First-principles data

According to spin-polarised G0W0 from HSE06, CuCdO₂ [P2₁/m] has a HSE06+G0W0 offset of the lowest empty d level above the conduction band minimum of 1.94 eV.